First-principles data

We ran DFT-r2SCAN on hexagonal Fe3Sn and found that its cell volume V (8 atoms) is 113.4 Å³. When Cs4CuAg3Po4 in I-42m is calculated with PET-MAD-S 1.6 (machine-learned potential), the volume of the conventional unit cell is 889.7 Å³, the number of formula units Z is 2 and the volume per atom is 37.07 Å³.